melt-quenched amorphous silicon titanium oxide (Si0.79Ti0.21O2) was studied in r2SCAN+rVV10 (remark: a learned potential made the glass; the cells have voids), where its density equals 2.42 g cm⁻³.

Within r2SCAN+rVV10, melt-quenched amorphous SiAlMgOx (Si:Al:Mg = 71:24:5) (remark: a learned potential made the glass) is found to have a density of 2.431 g cm⁻³, a Young's modulus of elasticity of 75.695 GPa, a mean cationic coordination number ⟨CN⟩ of 4.090, an average bond length of 1.687 angstrom and an energy of formation of -2.991 eV/atom.

intermetallic SrMg2Ag4 in I4/mmm was studied in DFT (PBEsol), where its formation energy from the elements equals -0.24 eV/atom.

Vac_{O} in Mo4La3O16F in P-1 (Wyckoff position 2i (0.45, 0.83, 0.0), at the chemical potential limit that most favours the defect) was studied in r2SCAN with HSE06 band edges (remark: further charges may be stable), where its defect formation energy ΔH_D,q (q = +2, E_F = E_V) equals -4.88 eV, its defect formation energy ΔH_D,q (q = +1, E_F = E_V) equals -1.48 eV and its defect formation energy ΔH_D,q (q = 0, E_F = E_V) equals 2.11 eV.